First-principles data

Al8C2S5O3 [P1] | r2SCAN meta-GGA | unit cell volume (18 atoms): 292.1 Å³
Sn2Cu3Ag3 [Pmm2] | MACE-MPA-0 (machine-learned potential) | unit cell volume: 136.5 Å³ | number of formula units Z: 1 | volume per atom: 17.06 Å³
3R-WS2 | GFN1-xTB (tight binding) (remark: doubtful: it relaxed to a cell whose proportions differ from the given one's by over 8%) | unit cell volume (hexagonal axes, Z = 3): 152.5 Å³
Dy3WO9B [P63] | r2SCAN meta-GGA | unit cell volume: 329.3 Å³ | number of formula units Z: 2